[DFT (PBEsol)] Tl2PbCl4 (C2/m): mean distance from Cl to its 4 nearest neighbours = 3.054 Å